Computed values

ordered ZnSe₀.₈Te₀.₂ (#12); DFT-LDA; mean density of states in a window of roughly ±0.2 eV centred on EF 0.256 states/eV per atom
Rh₃Ni₇ (#12); vdW-DF-cx; mean density of states in a window of roughly ±0.2 eV centred on EF 1.713 states/eV per atom; spin polarisation near the Fermi level -32.92 %; maximum local spin moment 0.637 Bohr magnetons
Rh₈FeCo (#65); OFR2; mean density of states in a window of roughly ±0.2 eV centred on EF 1.339 states/eV per atom; spin polarisation near the Fermi level -4.41 %; maximum local spin moment 2.919 Bohr magnetons
PtNiCu₂Al₆ (#156); HSE06 hybrid DFT; mean density of states in a window of roughly ±0.2 eV centred on EF 0.155 states/eV per atom